Computed values

When Ir6InAl [P4/mmm] is calculated with MACE-MPA-0 (machine-learned potential), the bulk modulus is 265 GPa.

When La2CuGe [P21/m] is calculated with DFT (r2SCAN), the bulk modulus is 54 GPa.